Calculations on Cu2CdGeS2Te2 (Fmm2) with DFT-HSE06 yield a calculated direct band gap of 0.835 eV.

Calculations on Ga4GeO8(20-1) (C2/m) contacted by Cu(111) (Fm-3m) with r2SCAN+rVV10 with HSE06 band edges (remark: this method failed a lab check: a barrier's change between two metals on one substrate) yield an n-type SBH of -0.22 eV and a p-type SBH of 4.47 eV.

Calculations on PdSe2(001) (Pbca) contacted by WN(10-10) (P-6m2) with r2SCAN+rVV10 with HSE06 band edges (remark: this method failed a lab check: a barrier's change between two metals on one substrate) yield a p-type SBH of 0.42 eV.

With DFT-r2SCAN, we obtain for La3ZnO6 (Cmc21) a ρ of 6.02 g cm⁻³.

With DFT-r2SCAN, we obtain for YCd3 (Cmcm) a hyperbolic window width of 0.00 eV and an average interband ε₂ between 800 and 2500 nm of 37.

With DFT-r2SCAN, we obtain for Sc6GeAs2S3 (C2/m) an EFG tensor eigenvalue Vzz for Ge of -0.68 ×10²¹ V/m², an EFG asymmetry parameter η at the Ge site of 0.66, a magnitude of CQ(Ge) of 3.20 MHz, a highest-frequency Ge NQR line of 0.514 MHz, an EFG tensor eigenvalue Vzz for As of 0.56 ×10²¹ V/m² and an EFG asymmetry parameter η at the As site of 0.04.

With DFT-HSE06, we obtain for Cl on C's site next to a vacancy of C in 4H-SiC (P63mc) (remark: Cl_C–v_C(+1) has rearranged away from the named sites) a (+1/+2) level relative to the valence band maximum of 1.34 eV and a (+1/+2) level's depth below the conduction band minimum of 1.80 eV.

With DFT (LDA), we obtain for the (11-20) surface of RbAu3Si (R3m) (17.0 Å film) a calculated E_gap of 0.0 eV.

With DFT-r2SCAN, we obtain for potassium neodymium tetraphosphate (KNdP4O12) (P21) a C44 of 29.3 GPa, a C55 of 51.7 GPa, a C66 of 41.2 GPa, a C15 of -7.3 GPa, a C25 of -10.8 GPa and a C35 of 0.0 GPa.

Calculations on AuScS2 (R-3m) with HSE06+BSE yield a binding energy of the first direct exciton of 0.190 eV and a real part of the complex refractive index at 589 nm with excitonic effects of 3.014.

With r2SCAN+rVV10, we obtain for Ac4SbSi2O8Br (P21/m) a ρ of 7.53 g cm⁻³, a decomposition energy (negative if stable) of 8 meV/atom and a cohesive energy per atom of 6.53 eV/atom.

Calculations on electrons in beta-silver gallium oxide with HSE06+SOC yield a Seebeck coefficient α for a doping density of 1e+18/cm³ at 600 K of -422 μV K⁻¹, a Seebeck coefficient α for a doping density of 1e+19/cm³ at 600 K of -230 μV K⁻¹ and a Seebeck coefficient α for a doping density of 1e+20/cm³ at 600 K of -80 μV K⁻¹.

With r2SCAN+U+rVV10, we obtain for cesium tetrachloroferrate(III) (CsFeCl4) (Pnma) a valence-band separation Ev1 − Ev2 within the VBM spin channel of 0.00 eV.

With DFT-r2SCAN, we obtain for K8(H6TeO6)(P8O24)·2H2O (P-1) a shear modulus μ of 11.4 GPa, a modulus of elasticity of 30.2 GPa, a ν of 0.33, a ρ of 2.55 g cm⁻³, a bulk modulus (K) of 27.2 GPa and an AU of 2.2.

Calculations on Sr_i in BaSr2As2 (P-3m1) with DD-RSH-CAM (remark: further charges may be stable) yield a (+1/+2) level relative to the valence band maximum of 2.14 eV, a (+1/+2) level's depth below the conduction band minimum of 0.18 eV, a (0/+1) level relative to the valence band maximum of 2.28 eV and a (0/+1) level's depth below the conduction band minimum of 0.04 eV.

With DFT-r2SCAN, we obtain for U2PdGa3 (Cm) a formation energy from the elements of -0.5 eV/atom.